DFT results

Formula, Space group, System, Method, d_max from As to its first coordination shell [angstrom], out-of-plane strain normal to (001) [%]
Mg2Sn2P3As, C2, +2.25% biaxial strain in the (001) plane, HSE06 hybrid DFT, 2.651, -1.959